{"formula": "ordered In0.25Ga1.75O3", "sg": "P-1, no. 2", "case": "Si substitutional on Ga, most favourable growth environment for this defect, position 2i, (x, y, z) = (0.42, 0.41, 0.79)", "xc": "r2SCAN with HSE06 band edges", "formation energy E_f of the defect with charge +1 for a Fermi level at the top of the valence band [eV]": -2.97, "formation energy E_f of the defect with charge 0 for a Fermi level at the top of the valence band [eV]": 0.94}
{"formula": "magnesium orthovanadate (Mg3V2O8)", "sg": "R-3m, no. 166", "case": "F substitutional on O, Wyckoff position 18h (0.15, 0.85, 0.58), at the chemical potential limit most favourable to the defect", "xc": "r2SCAN with HSE06 band edges", "formation energy E_f of the defect with charge +1 for a Fermi level at the top of the valence band [eV]": -2.00, "formation energy E_f of the defect with charge 0 for a Fermi level at the top of the valence band [eV]": 1.06}
{"formula": "MgP4", "sg": "P21/c", "case": "O on P's site, site 4e at 0.25 0.21 0.75, in the growth that favours it most", "xc": "r2SCAN with HSE06 band edges", "formation energy E_f of the defect with charge +1 for a Fermi level at the top of the valence band [eV]": 1.99, "formation energy E_f of the defect with charge -1 for a Fermi level at the top of the valence band [eV]": 3.22}
{"formula": "Sr3CaO4", "sg": "Cmmm", "case": "Ca on Sr's site, site 4f at 0.25 0.25 0.5, in the growth that favours it most", "xc": "r2SCAN with HSE06 band edges", "formation energy E_f of the defect with charge 0 for a Fermi level at the top of the valence band [eV]": 0.08}
{"formula": "MgHgCd2Se4", "sg": "I-42m", "case": "Fe on Mg's site, in the growth that favours it most", "xc": "r2SCAN+rVV10 with HSE06 band edges", "formation energy E_f of the defect with charge +2 for a Fermi level at the top of the valence band [eV]": -0.13, "formation energy E_f of the defect with charge +1 for a Fermi level at the top of the valence band [eV]": -0.70, "formation energy E_f of the defect with charge 0 for a Fermi level at the top of the valence band [eV]": 0.25, "formation energy E_f of the defect with charge -1 for a Fermi level at the top of the valence band [eV]": 2.38}
{"formula": "lithium metaborate (LiBO2)", "sg": "I-42d, no. 122", "case": "Mg substitutional on Li, in the growth regime where the defect forms most readily", "xc": "r2SCAN with HSE06 band edges", "remark": "further charges may be stable", "formation energy E_f of the defect with charge +1 for a Fermi level at the top of the valence band [eV]": -3.42, "formation energy E_f of the defect with charge -1 for a Fermi level at the top of the valence band [eV]": 14.95}
{"formula": "Ge7Si9", "sg": "Pm", "case": "Sb on Ge's site, site 1a at 0.63 0 0.63, in the growth that favours it most", "xc": "r2SCAN with HSE06 band edges", "remark": "further charges may be stable", "formation energy E_f of the defect with charge +1 for a Fermi level at the top of the valence band [eV]": 0.24, "formation energy E_f of the defect with charge 0 for a Fermi level at the top of the valence band [eV]": 1.21}
{"formula": "hafnium pyrovanadate (HfV2O7)", "sg": "Pa-3, no. 205", "case": "Hf monovacancy, in the growth regime where the defect forms most readily", "xc": "r2SCAN with HSE06 band edges", "formation energy E_f of the defect with charge +3 for a Fermi level at the top of the valence band [eV]": 3.68, "formation energy E_f of the defect with charge +1 for a Fermi level at the top of the valence band [eV]": 5.95, "formation energy E_f of the defect with charge 0 for a Fermi level at the top of the valence band [eV]": 7.39, "formation energy E_f of the defect with charge -1 for a Fermi level at the top of the valence band [eV]": 9.11, "formation energy E_f of the defect with charge -4 for a Fermi level at the top of the valence band [eV]": 16.70}
{"formula": "orthorhombic perovskite lead zirconate", "sg": "Pbam, no. 55", "case": "Eu substitutional on Pb, Wyckoff position 4h (0.19, 0.12, 0.5), at the chemical potential limit most favourable to the defect", "xc": "r2SCAN with HSE06 band edges", "formation energy E_f of the defect with charge +5 for a Fermi level at the top of the valence band [eV]": -2.73}
{"formula": "As2 La1 P3", "sg": "P2_1/m, no. 11", "case": "S substitutional on P, at (0.28, 0.25, 0.93), Wyckoff 2e, for the growth condition that minimizes the defect's E_f", "xc": "r2SCAN with HSE06 band edges", "formation energy E_f of the defect with charge +1 for a Fermi level at the top of the valence band [eV]": 2.23, "formation energy E_f of the defect with charge 0 for a Fermi level at the top of the valence band [eV]": 1.95, "formation energy E_f of the defect with charge -1 for a Fermi level at the top of the valence band [eV]": 1.96}
{"formula": "Ag2CdSiS4", "sg": "Pmn21", "case": "Sr on Ag's site, in the growth that favours it most", "xc": "r2SCAN with HSE06 band edges", "remark": "further charges may be stable", "formation energy E_f of the defect with charge +1 for a Fermi level at the top of the valence band [eV]": 0.35}
{"formula": "HfOS", "sg": "P213", "case": "interstitial Hf, in the growth that favours it most", "xc": "r2SCAN with HSE06 band edges", "remark": "further charges may be stable", "formation energy E_f of the defect with charge +4 for a Fermi level at the top of the valence band [eV]": -1.80, "formation energy E_f of the defect with charge +3 for a Fermi level at the top of the valence band [eV]": -0.70, "formation energy E_f of the defect with charge +2 for a Fermi level at the top of the valence band [eV]": 1.29, "formation energy E_f of the defect with charge +1 for a Fermi level at the top of the valence band [eV]": 4.18, "formation energy E_f of the defect with charge -1 for a Fermi level at the top of the valence band [eV]": 11.85, "formation energy E_f of the defect with charge -2 for a Fermi level at the top of the valence band [eV]": 15.42}
{"formula": "Be1 Cd1 Se2", "sg": "Pna2_1, no. 33", "case": "native Se interstitial, in the growth regime where the defect forms most readily", "xc": "r2SCAN with HSE06 band edges", "formation energy E_f of the defect with charge +2 for a Fermi level at the top of the valence band [eV]": 1.38, "formation energy E_f of the defect with charge +1 for a Fermi level at the top of the valence band [eV]": 1.66, "formation energy E_f of the defect with charge 0 for a Fermi level at the top of the valence band [eV]": 2.18, "formation energy E_f of the defect with charge -1 for a Fermi level at the top of the valence band [eV]": 5.05, "formation energy E_f of the defect with charge -2 for a Fermi level at the top of the valence band [eV]": 7.51}
{"formula": "silver metaborate (AgBO2)", "sg": "Cc, no. 9", "case": "Ag monovacancy, reservoirs: phases into which the host would decompose", "xc": "r2SCAN with HSE06 band edges", "remark": "further charges may be stable", "formation energy E_f of the defect with charge -1 for a Fermi level at the top of the valence band [eV]": 1.44}
{"formula": "Cd1 Cs1 Er1 Te3", "sg": "Cmcm, no. 63", "case": "Cd antisite on the Er site, in the growth regime where the defect forms most readily", "xc": "r2SCAN+rVV10 with HSE06 band edges", "remark": "further charges may be stable", "formation energy E_f of the defect with charge +1 for a Fermi level at the top of the valence band [eV]": 1.09, "formation energy E_f of the defect with charge 0 for a Fermi level at the top of the valence band [eV]": 0.82, "formation energy E_f of the defect with charge -1 for a Fermi level at the top of the valence band [eV]": 1.22}
{"formula": "chalcopyrite ZnSnP2", "sg": "I-42d", "case": "interstitial Sn, in the growth that favours it most", "xc": "r2SCAN with HSE06 band edges", "formation energy E_f of the defect with charge +4 for a Fermi level at the top of the valence band [eV]": 1.76, "formation energy E_f of the defect with charge +3 for a Fermi level at the top of the valence band [eV]": 2.02, "formation energy E_f of the defect with charge +1 for a Fermi level at the top of the valence band [eV]": 3.28, "formation energy E_f of the defect with charge 0 for a Fermi level at the top of the valence band [eV]": 3.73}
{"formula": "germanium disulfide (GeS2)", "sg": "P4_2/nmc, no. 137", "case": "Ga substitutional on Ge, in the growth regime where the defect forms most readily", "xc": "r2SCAN+rVV10 with HSE06 band edges", "remark": "further charges may be stable", "formation energy E_f of the defect with charge +1 for a Fermi level at the top of the valence band [eV]": 0.79, "formation energy E_f of the defect with charge 0 for a Fermi level at the top of the valence band [eV]": 0.62, "formation energy E_f of the defect with charge -1 for a Fermi level at the top of the valence band [eV]": 1.41}
{"formula": "Ir1 O6 Y3", "sg": "R-3, no. 148", "case": "Ir antisite on the Y site, in the growth regime where the defect forms most readily", "xc": "r2SCAN with HSE06 band edges", "formation energy E_f of the defect with charge +1 for a Fermi level at the top of the valence band [eV]": 1.57, "formation energy E_f of the defect with charge 0 for a Fermi level at the top of the valence band [eV]": 2.68, "formation energy E_f of the defect with charge -1 for a Fermi level at the top of the valence band [eV]": 3.80, "formation energy E_f of the defect with charge -2 for a Fermi level at the top of the valence band [eV]": 5.75, "formation energy E_f of the defect with charge -3 for a Fermi level at the top of the valence band [eV]": 8.73, "formation energy E_f of the defect with charge -4 for a Fermi level at the top of the valence band [eV]": 11.01}
{"formula": "N8 Si6 Sr1", "sg": "Imm2, no. 44", "case": "S substitutional on N, growth environment most conducive to this defect, lattice site 4c (0.21, 0, 0.56)", "xc": "r2SCAN with HSE06 band edges", "remark": "further charges may be stable", "formation energy E_f of the defect with charge +1 for a Fermi level at the top of the valence band [eV]": 0.08}
{"formula": "rock-salt barium selenide", "sg": "Fm-3m, no. 225", "case": "interstitial Li, in the growth regime where the defect forms most readily", "xc": "r2SCAN+rVV10 with HSE06 band edges", "formation energy E_f of the defect with charge +1 for a Fermi level at the top of the valence band [eV]": -1.98, "formation energy E_f of the defect with charge 0 for a Fermi level at the top of the valence band [eV]": 0.79}
{"formula": "C7H10Al3FNO12P3", "sg": "P-1, no. 2", "case": "H monovacancy, Wyckoff 2i, x = 0.07, y = 0.42, z = 0.41, at equilibrium with the decomposition phases", "xc": "r2SCAN+rVV10 with HSE06 band edges", "formation energy E_f of the defect with charge 0 for a Fermi level at the top of the valence band [eV]": 2.45, "formation energy E_f of the defect with charge -1 for a Fermi level at the top of the valence band [eV]": 6.73}
{"formula": "Be1 S4 Zn3", "sg": "I-42m, no. 121", "case": "Al substitutional on Zn, Wyckoff position 4d (0, 0.5, 0.25), growth conditions most favorable for the defect", "xc": "r2SCAN with HSE06 band edges", "remark": "further charges may be stable", "formation energy E_f of the defect with charge +1 for a Fermi level at the top of the valence band [eV]": -2.06, "formation energy E_f of the defect with charge -1 for a Fermi level at the top of the valence band [eV]": 5.09, "formation energy E_f of the defect with charge -3 for a Fermi level at the top of the valence band [eV]": 13.87}
{"formula": "Ga1 S6 Y3", "sg": "Cmc2_1, no. 36", "case": "Ga monovacancy, in the growth regime where the defect forms most readily", "xc": "r2SCAN with HSE06 band edges", "formation energy E_f of the defect with charge +3 for a Fermi level at the top of the valence band [eV]": 0.06, "formation energy E_f of the defect with charge +2 for a Fermi level at the top of the valence band [eV]": 0.63, "formation energy E_f of the defect with charge +1 for a Fermi level at the top of the valence band [eV]": 0.97, "formation energy E_f of the defect with charge 0 for a Fermi level at the top of the valence band [eV]": 2.65, "formation energy E_f of the defect with charge -1 for a Fermi level at the top of the valence band [eV]": 3.52, "formation energy E_f of the defect with charge -3 for a Fermi level at the top of the valence band [eV]": 6.61}
{"formula": "HgBeS2", "sg": "I-42d", "case": "Li on Hg's site, in the growth that favours it most", "xc": "r2SCAN with HSE06 band edges", "formation energy E_f of the defect with charge -1 for a Fermi level at the top of the valence band [eV]": 1.09}